Task: estimate the r2SCAN+rVV10 result for Ti$_{2}$CO$_{2}$ MXene.
Answer: unit cell volume (5 atoms) 53.90 Å³

Task: estimate the r2SCAN result for Rh$_{2}$Pt$_{5}$ in C2/m.
Answer: volume of the conventional unit cell 209.4 Å³, number of formula units Z 2 and volume per atom 14.96 Å³

Task: estimate the r2SCAN result for Cs$_{2}$Se$_{5}$ in C2/m.
Answer: cell volume (14 atoms) 491.4 Å³ and volume per atom 35.10 Å³

Task: estimate the r2SCAN result for MgCu$_{2}$ in P6$_{3}$/mmc.
Answer: volume of the conventional unit cell (12 atoms) 168.4 Å³